crystal; symmetry; case; observed; method; remark; result
tetragonal GaMg4Pb5; P4/mmm, No. 123; -; -; LDA (VWN); -; average DOS within approximately ±0.2 eV of the Fermi level 0.440 states/eV per atom
tetragonal BiOTe; I4/mmm, No. 139; lattice fixed to that of BiSeO; -; r²SCAN+D4; -; average DOS within approximately ±0.2 eV of the Fermi level 0.072 states/eV per atom
Ca3Ni2Ga3; C2/m; -; -; HSEsol; -; average DOS within approximately ±0.2 eV of the Fermi level 0.402 states/eV per atom
Fe3Zn; Pm-3m; -; -; hybrid DFT (HSE06); -; "average DOS within approximately ±0.2 eV of the Fermi level 0.713 states/eV per atom; spin polarisation near the Fermi level -70.28 %; largest single-site spin moment (m_max) 3.125 μB"
orthorhombic SiTi3; Pmmn, No. 59; -; -; DFT-PBEsol; -; average DOS within approximately ±0.2 eV of the Fermi level 0.752 states/eV per atom
orthorhombic AlNi2; Cmc21, No. 36; -; -; DFT-PBEsol; -; average DOS within approximately ±0.2 eV of the Fermi level 0.752 states/eV per atom
monoclinic ReSnTe4; C2/m, No. 12; -; -; r²SCAN+rVV10; -; "average DOS within approximately ±0.2 eV of the Fermi level 0.489 states/eV per atom; spin polarisation near the Fermi level 11.71 %; largest single-site spin moment (m_max) 1.399 μB"
V4InC2As; P-6m2; (11-20) surface, 7.6 Å film; -; DFT-PBEsol; -; average DOS within approximately ±0.2 eV of the Fermi level 0.893 states/eV per atom
trigonal Co2SiZn2; P-3m1, No. 164; lattice fixed to that of Co2Al2Si; -; WC; -; average DOS within approximately ±0.2 eV of the Fermi level 0.575 states/eV per atom
Sr2Cu3Al6; P-62m; (10-10) surface, 6.7 Å film; -; DFT-PBEsol; doubtful; average DOS within approximately ±0.2 eV of the Fermi level 0.404 states/eV per atom
CuRh3; I4/mmm; -; -; optB88-vdW; -; "average DOS within approximately ±0.2 eV of the Fermi level 1.226 states/eV per atom; Fermi velocity averaged over the Fermi surface 3.071 10⁵ m/s"
V2NiSi2; P4/mbm; on the lattice of Ti2NiSi2; -; DFT (LDA); -; average DOS within approximately ±0.2 eV of the Fermi level 0.950 states/eV per atom
Hf4ZnGa; P4/mcc; (101) surface, 6.1 Å film; -; HSE03; -; average DOS within approximately ±0.2 eV of the Fermi level 0.794 states/eV per atom
tetragonal AuCaHg3; I4mm, No. 107; -; -; HSE12s; -; average DOS within approximately ±0.2 eV of the Fermi level 0.389 states/eV per atom
hexagonal Au5In; P-6m2, No. 187; -; -; r²SCAN+SOC; -; average DOS within approximately ±0.2 eV of the Fermi level 0.291 states/eV per atom
tetragonal Ti3WZn2; P4/mmm, No. 123; lattice fixed to that of Ti3WAl2; -; DFT-PBEsol; -; "average DOS within approximately ±0.2 eV of the Fermi level 0.809 states/eV per atom; intraband plasma frequency ωp (isotropic average) 3.445 eV; Drude ħω_p (ab-plane component) 3.924 eV; Drude plasma frequency for light polarized along c 2.191 eV; orientationally averaged ρλ figure of merit 13.29 10⁻¹⁶ Ω m²; basal-plane resistivity scaling figure of merit (ρ0λ) 10.46 10⁻¹⁶ Ω m²"
L12 Fe3Ga; -; uniaxial [110] strain of -1%; unstrained Fe3Ga (Fm-3m): ordered moment 1.5 μB (for Fe, 298 K, site A); DFT-PBEsol; -; "average DOS within approximately ±0.2 eV of the Fermi level 0.490 states/eV per atom; Fermi velocity averaged over the Fermi surface 2.788 10⁵ m/s; spin polarisation near the Fermi level -21.52 %; largest single-site spin moment (m_max) 2.372 μB; strain energy Es 0.771 meV atom⁻¹; axial stress under uniaxial loading (tensile positive) -1.904 GPa"
orthorhombic Sn4Zn(001) surface; Ccce, No. 68; 9.8 Å thick layer; -; DFT-PBEsol; doubtful; average DOS within approximately ±0.2 eV of the Fermi level 0.333 states/eV per atom
LaNiAl3; I-4m2; on the lattice of LaNiGa3; -; DFT (r2SCAN); -; average DOS within approximately ±0.2 eV of the Fermi level 0.504 states/eV per atom
orthorhombic MoO4Tl; Cmmm, No. 65; -; -; BEEF-vdW; -; "average DOS within approximately ±0.2 eV of the Fermi level 0.173 states/eV per atom; spin polarisation near the Fermi level 48.73 %; largest single-site spin moment (m_max) 0.759 μB"
trigonal BaIn2P2Sr; P-3m1, No. 164; lattice fixed to that of BaSrAg2P2; -; DFT (r2SCAN); -; average DOS within approximately ±0.2 eV of the Fermi level 0.165 states/eV per atom
rhombohedral CHf5; R-3m, No. 166; -; -; r²SCAN+SOC; -; average DOS within approximately ±0.2 eV of the Fermi level 0.883 states/eV per atom
cubic AgPd; Fd-3m, No. 227; -; -; hybrid DFT (HSE06); doubtful; average DOS within approximately ±0.2 eV of the Fermi level 0.316 states/eV per atom
tetragonal Ni2V; I4/mmm, No. 139; -; -; r²SCAN+rVV10; -; "average DOS within approximately ±0.2 eV of the Fermi level 0.612 states/eV per atom; Fermi velocity averaged over the Fermi surface 2.778 10⁵ m/s"
orthorhombic AlAs2Ga3N2; Cmm2, No. 35; -; -; MGGAC; -; average DOS within approximately ±0.2 eV of the Fermi level 0.092 states/eV per atom
tetragonal CMo2Si2Y; P4/mmm, No. 123; -; -; optB88-vdW; -; average DOS within approximately ±0.2 eV of the Fermi level 0.530 states/eV per atom
monoclinic BiFeO6Pb2; C2/m, No. 12; -; -; DFT (LDA); not the ground state; "average DOS within approximately ±0.2 eV of the Fermi level 0.147 states/eV per atom; spin polarisation near the Fermi level -15.82 %; largest single-site spin moment (m_max) 2.236 μB"
trigonal CaCu2P2; P-3m1, No. 164; -; -; DFT-PBEsol; -; "average DOS within approximately ±0.2 eV of the Fermi level 0.678 states/eV per atom; GH 29.39 GPa; VRH Young's modulus 79.39 GPa; stiffness matrix element C11 129.6 GPa; stiffness matrix element C12 63.51 GPa; stiffness matrix element C13 76.53 GPa"
tetragonal ordered CdSe0.5Te0.5; P4/mmm, No. 123; -; -; MS2; -; "average DOS within approximately ±0.2 eV of the Fermi level 0.286 states/eV per atom; Fermi velocity averaged over the Fermi surface 4.757 10⁵ m/s"
rhombohedral GaLaPd2; R-3m, No. 166; -; -; hybrid DFT (HSE06); -; "average DOS within approximately ±0.2 eV of the Fermi level 0.507 states/eV per atom; Fermi velocity averaged over the Fermi surface 6.733 10⁵ m/s; GH 30.28 GPa; VRH Young's modulus 81.51 GPa; stiffness matrix element C11 149.1 GPa; stiffness matrix element C12 75.28 GPa"
hexagonal As3Ni4Si; P-6m2, No. 187; -; -; HSE12s+SOC; -; average DOS within approximately ±0.2 eV of the Fermi level 0.265 states/eV per atom
hexagonal CaGaNi2; P63/mmc, No. 194; lattice fixed to that of LaNi2Ga; -; TM; -; average DOS within approximately ±0.2 eV of the Fermi level 0.653 states/eV per atom